Calculated properties

Within r²SCAN, Ca2ScRuO6 in P21/c is found to have a total spin moment of 0.00 μB per formula unit.
NiAs-type NiTe in P63/mmc was studied in r²SCAN (remark: the magnetic order is undecided), where its total spin moment equals 0.00 μB per formula unit.
Within r²SCAN+U, Li4Ni3Sn3Nb2O16 in Cm is found to have a total spin moment of 0.00 μB per formula unit.
Lu2BeZn in Fm-3m was studied in r²SCAN, where its total spin moment equals 0.00 μB per formula unit.